At the DFT (r2SCAN) level, rhombohedral Li5Tl2 [R-3m, #166] shows a theoretical density of 5.68 g/cm³, a ΔE vs. competing phases of -3 meV per atom, a cohesive energy Ec of 1.99 eV/atom and an electronic DOS g(EF) of 0.33 per eV per atom.
At the DFT (PBE) level, orthorhombic LiScNiAl3 [Cmcm, #63] shows a theoretical density of 3.19 g/cm³, a ΔE vs. competing phases of 81 meV per atom, a cohesive energy Ec of 3.89 eV/atom and an electronic DOS g(EF) of 0.41 per eV per atom.
According to DFT (PBEsol), tetragonal TiAgCu2 [I-4m2, #119] has a theoretical density of 8.461 g/cm³, a nearest-neighbor distance averaged over all atoms of 2.666 Å, a unit-cell edge length a of 3.917 Å, a unit-cell edge length c of 7.237 Å and an average distance from the Cu site to its 12 nearest neighbors of 2.701 Å.
According to DFT (r2SCAN), tetragonal WReSi3 [P4/nmm, #129] has a theoretical density of 11.23 g/cm³, a cohesive energy Ec of 6.10 eV/atom and an electronic DOS g(EF) of 0.413 per eV per atom.
According to DFT (r2SCAN), ScIrSb [Pnma] has a theoretical density of 10.25 g/cm³, a cohesive energy Ec of 5.45 eV/atom and an electronic DOS g(EF) of 0.42 per eV per atom.
According to r²SCAN+U, monoclinic Y2MnFeO6 [P21/m, #11] has a theoretical density of 5.65 g/cm³ and a ΔE vs. competing phases of 17 meV per atom.
At the DFT (r2SCAN) level, LuB3O6 [Ibam] shows a theoretical density of 5.30 g/cm³, a ΔE vs. competing phases of 31 meV per atom and a cohesive energy Ec of 6.93 eV/atom.
At the DFT (r2SCAN) level, orthorhombic K2P3 [Fmmm, #69] shows a theoretical density of 1.98 g/cm³, a ΔE vs. competing phases of -36 meV per atom and a cohesive energy Ec of 2.94 eV/atom.
According to DFT (r2SCAN), hexagonal CdHSeF [P6cc, #184] has a theoretical density of 4.62 g/cm³, a ΔE vs. competing phases of 77 meV per atom and a cohesive energy Ec of 2.83 eV/atom.
At the r²SCAN+rVV10 level, orthorhombic TlCd2AuTe3 [Cmcm, #63] shows a theoretical density of 7.68 g/cm³, a cohesive energy Ec of 2.67 eV/atom and an electronic DOS g(EF) of 0.029 per eV per atom.
According to DFT (r2SCAN), trigonal Li2AuAs [P3121, #152] has a theoretical density of 6.52 g/cm³ and a cohesive energy Ec of 3.00 eV/atom.
At the DFT (r2SCAN) level, hexagonal LaPd3Al2 [P6/mmm, #191] shows a theoretical density of 7.75 g/cm³, a ΔE vs. competing phases of 15 meV per atom, a cohesive energy Ec of 4.80 eV/atom and an electronic DOS g(EF) of 0.50 per eV per atom.
According to DFT (r2SCAN), r-BS [R-3m] has a theoretical density of 2.46 g/cm³, a ΔE vs. competing phases of 6 meV per atom and a cohesive energy Ec of 5.02 eV/atom.
According to DFT (r2SCAN), hexagonal HfPdGa [P-62m, #189] has a theoretical density of 11.50 g/cm³, a ΔE vs. competing phases of 8 meV per atom, a cohesive energy Ec of 5.18 eV/atom and an electronic DOS g(EF) of 0.25 per eV per atom.
According to r²SCAN+rVV10, Ca2Cd2P2Te [R-3m] has a theoretical density of 4.74 g/cm³, a ΔE vs. competing phases of 8 meV per atom and a cohesive energy Ec of 3.44 eV/atom.
According to DFT (r2SCAN), rhombohedral PbHfO3 [R3c, #161] has a theoretical density of 10.11 g/cm³ and a cohesive energy Ec of 6.30 eV/atom.
At the DFT (r2SCAN) level, LaRhGe2 [Cmcm] shows a theoretical density of 7.77 g/cm³, a ΔE vs. competing phases of -13 meV per atom, a cohesive energy Ec of 5.21 eV/atom and an electronic DOS g(EF) of 0.44 per eV per atom.
According to DFT (r2SCAN), tetragonal Mg3Mn3Fe10As8 [P4mm, #99] has a theoretical density of 6.37 g/cm³, a cohesive energy Ec of 3.78 eV/atom and an electronic DOS g(EF) of 0.23 per eV per atom.
At the DFT (r2SCAN) level, orthorhombic MoNiPt [Imm2, #44] shows a theoretical density of 14.17 g/cm³, a ΔE vs. competing phases of -2 meV per atom, a cohesive energy Ec of 5.56 eV/atom and an electronic DOS g(EF) of 0.64 per eV per atom.
According to DFT (r2SCAN), NbReIrGa [F-43m] has a theoretical density of 14.82 g/cm³, a cohesive energy Ec of 6.34 eV/atom and an electronic DOS g(EF) of 0.067 per eV per atom.
At the DFT (r2SCAN) level, rhombohedral CsMgF3 [R-3m, #166] shows a theoretical density of 4.41 g/cm³, a ΔE vs. competing phases of 1 meV per atom and a cohesive energy Ec of 4.51 eV/atom.
At the r²SCAN+U level, Li3Co5O8 [R-3m] shows a theoretical density of 5.24 g/cm³ and a ΔE vs. competing phases of 54 meV per atom.
According to DFT (r2SCAN), orthorhombic WMnB2 [Amm2, #38] has a theoretical density of 11.30 g/cm³, a ΔE vs. competing phases of -11 meV per atom, a cohesive energy Ec of 6.33 eV/atom and an electronic DOS g(EF) of 0.20 per eV per atom.
At the r²SCAN+U+rVV10 level, TlMnO(OH)3 [P-1] shows a theoretical density of 5.42 g/cm³ and a ΔE vs. competing phases of 10 meV per atom.